Calculated properties

Compound & Symmetry & Functional & Result \\
\hline
orthorhombic potassium fluoroborate & - & r2SCAN meta-GGA & Froehlich coupling parameter of the electron polaron 6.42; effective LO phonon energy ħω_LO 32 meV \\
Ag$_2$CdSiTe$_3$Se & Cm & r2SCAN+rVV10 and r2SCAN & Froehlich coupling parameter of the electron polaron 0.234; electron-polaron binding energy E$_b$ 4.5 meV; effective mass of the electron polaron 0.11 m_e; effective LO phonon energy ħω_LO 19 meV \\
BaCuScS$_3$ & Cmcm & r2SCAN meta-GGA & Froehlich coupling parameter of the electron polaron 1.55; electron-polaron binding energy E$_b$ 55 meV; effective mass of the electron polaron 0.98 m_e; hole Fröhlich coupling constant 1.60; polaronic binding energy of a hole 57 meV; hole-polaron mass m$_{pol}$ 1.0 m_e \\
Ca$_2$In$_2$O$_5$ & Ima2 & r2SCAN meta-GGA & Froehlich coupling parameter of the electron polaron 1.66; electron-polaron binding energy E$_b$ 101 meV; effective mass of the electron polaron 0.49 m_e; hole Fröhlich coupling constant 3.13; polaronic binding energy of a hole 193 meV; effective LO phonon energy ħω_LO 59 meV \\
C$_7$H$_5$NdO$_7$S & P$\bar{1}$ & r2SCAN+rVV10 and r2SCAN & Froehlich coupling parameter of the electron polaron 9.46; hole Fröhlich coupling constant 7.75; effective LO phonon energy ħω_LO 45 meV \\
KScS$_2$ & R$\bar{3}$m & r2SCAN meta-GGA & Froehlich coupling parameter of the electron polaron 1.92; electron-polaron binding energy E$_b$ 83 meV; effective mass of the electron polaron 1.1 m_e; hole Fröhlich coupling constant 1.83; polaronic binding energy of a hole 78 meV; hole-polaron mass m$_{pol}$ 1.1 m_e \\
potassium pentafluoroaluminate (K$_2$AlF$_5$) & P4/mmm & r2SCAN meta-GGA & Froehlich coupling parameter of the electron polaron 5.43; electron-polaron binding energy E$_b$ 246 meV; effective mass of the electron polaron 3.2 m_e; hole Fröhlich coupling constant 16.5; effective LO phonon energy ħω_LO 42 meV \\
copper barium tin selenide (BaCu$_2$SnSe$_4$) & Ama2 & r2SCAN+rVV10 and r2SCAN & Froehlich coupling parameter of the electron polaron 0.392; electron-polaron binding energy E$_b$ 7.9 meV; effective mass of the electron polaron 0.19 m_e; effective LO phonon energy ħω_LO 20 meV \\
TmPO4 & I41/amd & r2SCAN meta-GGA & Froehlich coupling parameter of the electron polaron 2.15; electron-polaron binding energy E$_b$ 149 meV; effective mass of the electron polaron 0.77 m_e; hole Fröhlich coupling constant 5.44; polaronic binding energy of a hole 405 meV; effective LO phonon energy ħω_LO 68 meV \\
ordered Mg$_{0.5}$Cd$_{0.5}$Te & Amm2 & r2SCAN+rVV10 and r2SCAN & Froehlich coupling parameter of the electron polaron 0.556; electron-polaron binding energy E$_b$ 12 meV; effective mass of the electron polaron 0.20 m_e; hole Fröhlich coupling constant 1.04; polaronic binding energy of a hole 23 meV; hole-polaron mass m$_{pol}$ 0.66 m_e \\
InGaSe3 & Cmc21 & r2SCAN+rVV10 and r2SCAN & Froehlich coupling parameter of the electron polaron 0.455; electron-polaron binding energy E$_b$ 12 meV; effective mass of the electron polaron 0.16 m_e; hole Fröhlich coupling constant 1.08; polaronic binding energy of a hole 28 meV; hole-polaron mass m$_{pol}$ 0.82 m_e \\
TaCoSr$_2$O$_6$ & Fm$\bar{3}$m & r2SCAN+U & Froehlich coupling parameter of the electron polaron 2.06; electron-polaron binding energy E$_b$ 149 meV; hole Fröhlich coupling constant 4.23; polaronic binding energy of a hole 316 meV \\